Calculated properties

1. Bi2Ca2O5 [P2_1/c], neutral vacancy on the O sublattice, 4e site (0.31, 0.68, 0.94), under O-rich conditions: r²SCAN E_form 3.52 eV
2. Y2OS2 [P2_1/c], O interstitial: r2SCAN with HSE06 band edges ZPL (e⁻ capture at q = +2) 3.04 eV, E_rel (e⁻ capture at q = +2) 1.86 eV, average phonon energy for electron capture in charge state +2 37 meV, lower limit of the Huang-Rhys parameter for electron capture at q = +2 50.5, classical electron capture barrier for charge state +2 0.19 eV, luminescence peak if a centre of charge +2 captures an electron radiatively 1.18 eV
3. Pu2CrK3S6 [C2/m]: r²SCAN net magnetic moment μ 1.08 μB/atom
4. tetragonal lead titanium oxide [P4mm], interstitial W atom: r2SCAN with HSE06 band edges (remark: further charges may be stable) number of singly occupied orbitals in the +6 charge state 0.00, number of singly occupied orbitals in the +5 charge state 1, number of singly occupied orbitals in the +3 charge state 1, number of singly occupied orbitals in the 0 charge state 2
5. BeAs2 [C2/c], electrons as charge carriers: r2SCAN+SOC (remark: The undoped crystal's own electrons and holes change the coefficient by 10 μV/K or more up to 10¹⁸ per cm³ at 600 K and up to 10¹⁹ at 900 K, and the second set's often at heavier doping and lower temperature too. Those values hang on the gap, and on giving electrons and holes the same relaxation time. r2SCAN usually makes a gap too narrow. HSE06 gives these bands a gap of 0.92 eV) Seebeck coefficient at 600 K and a carrier concentration of 1e+18 cm⁻³ -547 μV K⁻¹, Seebeck coefficient at 600 K and a carrier concentration of 1e+19 cm⁻³ -420 μV K⁻¹, Seebeck coefficient at 600 K and a carrier concentration of 1e+20 cm⁻³ -230 μV K⁻¹, Seebeck coefficient at 600 K and a carrier concentration of 1e+21 cm⁻³ -85 μV K⁻¹
6. Rb2MnP4O12 [P21/c]: r2SCAN+U average QTAIM atomic volume of Rb 26.5 Å³, average QTAIM atomic volume of Mn 10.2 Å³, average QTAIM atomic volume of P 2.9 Å³, average QTAIM atomic volume of O 16.7 Å³
7. IrRh5B4 [C2/m]: r²SCAN ε1 at 633 nm -3.8, Im(ε) at 633 nm 17
8. rhombohedral yttrium oxide fluoride: r²SCAN G 69.5 GPa, Young modulus 180 GPa, Poisson's ratio σ 0.29, calculated density 5.23 g/cm3, bulk modulus of elasticity 146 GPa, Ranganathan–Ostoja-Starzewski anisotropy index 0.60 [expt.: density = 5.23 g/cm³ (rhombohedral, powder, X-ray density, X-ray diffraction)]